When F5Sb2 [No. 3] is calculated with r²SCAN+rVV10, the unit cell volume is 1177 Å³ and the number of formula units Z is 10.
When AlLuO3 [No. 167] is calculated with SCAN, the unit cell volume (hexagonal axes) is 378.6 Å³ and the number of atoms in the cell is 30.
When AsGaIn2P2 [No. 119] is calculated with PET-OMAD-S (machine-learned potential), the unit cell volume (Z = 2) is 293.1 Å³.
We ran DFT-r2SCAN on cubic O3SnSr [No. 221] and found that its unit cell volume (5 atoms) is 66.90 Å³.
When AlBaNpO6 [No. 149] is calculated with DFT-r2SCAN, the unit cell volume is 138.3 Å³, the number of atoms in the cell is 9 and the volume per atom is 15.37 Å³.
When half-Heusler AlLiSn [No. 216] is calculated with DFT-PBEsol, the unit cell volume is 259.6 Å³ and the number of atoms in the cell is 12.
We ran DFT-HSE06 on Ag4GeHg2Se4SiTe4 [No. 5] and found that its unit cell volume is 936.6 Å³ and its number of formula units Z is 2.
When CaCl2F8 [No. 124] is calculated with DFT-r2SCAN, the unit cell volume (22 atoms) is 345.0 Å³.
When Mg2MnO6Ti [No. 146] is calculated with DFT-PBE, the unit cell volume (hexagonal axes) is 305.7 Å³ and the number of atoms in the cell is 30.
When AgLaNiZn [No. 160] is calculated with DFT-r2SCAN, the unit cell volume (hexagonal axes, Z = 3) is 243.4 Å³ and the volume per atom is 20.29 Å³.
When Ga2MnO4 [No. 227] is calculated with DFT-PBEsol, the unit cell volume is 597.9 Å³, the number of atoms in the cell is 56 and the volume per atom is 10.68 Å³.
When CN3NbW3 [No. 25] is calculated with DFT-r2SCAN, the unit cell volume (8 atoms) is 83.07 Å³.
We ran DFT-HSE06 on BiIn2 [No. 194] and found that its unit cell volume (6 atoms) is 173.2 Å³.
We ran DFT-HSE06 on BiLiSr [No. 216] and found that its unit cell volume is 424.9 Å³, its number of formula units Z is 4 and its volume per atom is 35.41 Å³.
We ran PBEsol+SOC on Au3Ta [No. 123] and found that its unit cell volume (4 atoms) is 67.62 Å³.
We ran DFT-r2SCAN on Fe3MnTi2 [No. 166] and found that its unit cell volume (hexagonal axes, Z = 3) is 242.3 Å³.
We ran MACE-MPA-0 (machine-learned potential) on CdNaO2 [No. 123] and found that its unit cell volume is 52.01 Å³ and its number of formula units Z is 1.
We ran r²SCAN+rVV10 on AsBrCd3Cl2 [No. 6] and found that its unit cell volume is 210.3 Å³, its number of atoms in the cell is 7 and its volume per atom is 30.04 Å³.
We ran DFT-r2SCAN on Fe2GePt [No. 123] and found that its unit cell volume (Z = 1) is 54.40 Å³ and its volume per atom is 13.60 Å³.
When orthorhombic InLaO3 is calculated with r²SCAN+rVV10, the unit cell volume (Z = 4) is 278.8 Å³ and the volume per atom is 13.94 Å³.
We ran r²SCAN+D4 on Li2N2U [No. 164] and found that its unit cell volume is 57.55 Å³, its number of formula units Z is 1 and its volume per atom is 11.51 Å³.
When GaNiTi [No. 194] is calculated with DFT-r2SCAN, the unit cell volume (Z = 4) is 164.2 Å³.
When AlCu2GaS4 [No. 82] is calculated with PET-OMAD-S (machine-learned potential), the unit cell volume (16 atoms) is 290.4 Å³.
We ran DFT-r2SCAN on CN2TaTi2 [No. 194] and found that its unit cell volume (Z = 2) is 120.6 Å³.
When Fe2Ge2Pr [No. 139] is calculated with MACE-MPA-0 (machine-learned potential) (remark: doubtful: it relaxed to a cell whose proportions differ from the given one's by over 8%), the unit cell volume is 171.2 Å³ and the number of atoms in the cell is 10.
We ran DFT-HSE06 on Al2AsIn2Sb3 [No. 115] and found that its unit cell volume is 243.8 Å³, its number of formula units Z is 1 and its volume per atom is 30.47 Å³.
We ran PET-OMAD-S+D3(BJ) (machine-learned potential) on Li2HgBr4 [I-42m] and found that its unit cell volume (14 atoms) is 364.7 Å³ and its volume per atom is 26.05 Å³.
When B3Fe2W [No. 38] is calculated with DFT-PBE, the unit cell volume (24 atoms) is 215.8 Å³.
When Ni5Si3U [No. 123] is calculated with DFT-PBEsol, the unit cell volume is 114.1 Å³, the number of atoms in the cell is 9 and the volume per atom is 12.67 Å³.
We ran HSEsol on Mg4MoTeO10 [Amm2] and found that its unit cell volume (32 atoms) is 375.5 Å³.
We ran r²SCAN+U on CoMoNi2O6 [No. 2] and found that its unit cell volume (Z = 8) is 817.6 Å³.
When HgGeO3 [R32] is calculated with DFT-r2SCAN, the unit cell volume (hexagonal axes, Z = 6) is 353.1 Å³.